Calculated properties

CaV4CoInSi in Cmcm by DFT-r2SCAN → max. atomic moment 1.37 μB, saturation magnetization 0.03 T, abs((N_↑ − N_↓)/(N_↑ + N_↓)) at EF 6 %
TiTaCr in Cmmm by DFT-r2SCAN → max. atomic moment 2.71 μB, saturation magnetization 0.18 T, abs((N_↑ − N_↓)/(N_↑ + N_↓)) at EF 10 %
Mn2Ni4GaSn in P4/mmm by DFT-r2SCAN → max. atomic moment 3.82 μB, saturation magnetization 1.09 T, abs((N_↑ − N_↓)/(N_↑ + N_↓)) at EF 30 %, energy advantage of parallel spin alignment over the best alternative arrangement 34 meV per magnetic atom